Computed values

At the DFT (r2SCAN) level, CoIrPt (I4mm, no. 107) shows an electronic DOS at the Fermi energy of 1.10 per eV per atom.